First-principles data

When Sc₈CAs₃Se₄ (space group #166) is calculated with DFT-r2SCAN, the imaginary dielectric function ε_2 (interband only) at 0.5 eV is 4.8, the imaginary dielectric function ε_2 (interband only) at 0.75 eV is 4.7, the imaginary dielectric function ε_2 (interband only) at 1 eV is 3.8, the imaginary dielectric function ε_2 (interband only) at 1.25 eV is 3.1, the imaginary dielectric function ε_2 (interband only) at 1.5 eV is 2.6 and the imaginary dielectric function ε_2 (interband only) at 2 eV is 7.2. When Ta₂Cr₃Ga (space group #166) is calculated with DFT-r2SCAN, the imaginary dielectric function ε_2 (interband only) at 3 eV is 19 and the imaginary dielectric function ε_2 (interband only) at 5 eV is 10. When Ca₃Ir (space group #63) is calculated with r²SCAN+rVV10, the imaginary dielectric function ε_2 (interband only) at 3 eV is 7.7 and the imaginary dielectric function ε_2 (interband only) at 5 eV is 3.2. We ran DFT-r2SCAN on ScCu₂Ge₂ (space group #129) and found that its imaginary dielectric function ε_2 (interband only) at 0.5 eV is 33, its imaginary dielectric function ε_2 (interband only) at 0.75 eV is 31, its imaginary dielectric function ε_2 (interband only) at 1 eV is 29, its imaginary dielectric function ε_2 (interband only) at 1.25 eV is 31, its imaginary dielectric function ε_2 (interband only) at 1.5 eV is 31 and its imaginary dielectric function ε_2 (interband only) at 2 eV is 28. When SrAuZnSn₂ (space group #119) is calculated with DFT-r2SCAN, the imaginary dielectric function ε_2 (interband only) at 0.5 eV is 24, the imaginary dielectric function ε_2 (interband only) at 0.75 eV is 19, the imaginary dielectric function ε_2 (interband only) at 1 eV is 17, the imaginary dielectric function ε_2 (interband only) at 1.25 eV is 19, the imaginary dielectric function ε_2 (interband only) at 1.5 eV is 19 and the imaginary dielectric function ε_2 (interband only) at 2 eV is 20. When MgZnGa₂ (space group #123) is calculated with DFT-r2SCAN, the imaginary dielectric function ε_2 (interband only) at 0.5 eV is 37, the imaginary dielectric function ε_2 (interband only) at 0.75 eV is 45, the imaginary dielectric function ε_2 (interband only) at 1 eV is 37, the imaginary dielectric function ε_2 (interband only) at 1.25 eV is 49, the imaginary dielectric function ε_2 (interband only) at 1.5 eV is 40 and the imaginary dielectric function ε_2 (interband only) at 2 eV is 24. We ran DFT-r2SCAN on Hf₂ZrAgN (space group #123) and found that its imaginary dielectric function ε_2 (interband only) at 3 eV is 16 and its imaginary dielectric function ε_2 (interband only) at 5 eV is 5.3. We ran DFT-r2SCAN on Y₆SnS₅ (space group #12) and found that its imaginary dielectric function ε_2 (interband only) at 0.5 eV is 62, its imaginary dielectric function ε_2 (interband only) at 0.75 eV is 22, its imaginary dielectric function ε_2 (interband only) at 1 eV is 8.8, its imaginary dielectric function ε_2 (interband only) at 1.25 eV is 4.7, its imaginary dielectric function ε_2 (interband only) at 1.5 eV is 3.4 and its imaginary dielectric function ε_2 (interband only) at 2 eV is 5.6.